1. sodium cerium rhodium hydride NaCeRhH6 in F-43m: DFT-r2SCAN CIE L* 44, CIELAB a* 0.00, color parameter b* 6, chroma (C*ab) 6
2. barium copper nitride BaCuN in C2/c: DFT-r2SCAN CIE L* 61, CIELAB a* 0.00, color parameter b* 6, chroma (C*ab) 6
3. platinum copper germanide Pt6Cu5Ge in Cmmm: DFT-r2SCAN CIE L* 80, CIELAB a* 2, color parameter b* 0.00, chroma (C*ab) 2
4. Sr5Ag4In in P4/mmm: DFT-r2SCAN CIE L* 73, CIELAB a* 1, color parameter b* -6, chroma (C*ab) 6
5. copper nickel oxide Cu3NiO6 in Cmmm: r²SCAN+U CIE L* 72, CIELAB a* 3, color parameter b* -2, chroma (C*ab) 3
6. TiNiZn2 intermetallic in I4/mmm: DFT-r2SCAN CIE L* 76, CIELAB a* 1, color parameter b* 3, chroma (C*ab) 3
7. La2ScPt3Ga4 in P-4m2: DFT-r2SCAN CIE L* 78, CIELAB a* 2, color parameter b* 6, chroma (C*ab) 6
8. YPt2Sn2 intermetallic in P4/nmm: DFT-r2SCAN CIE L* 74, CIELAB a* 6, color parameter b* 5, chroma (C*ab) 8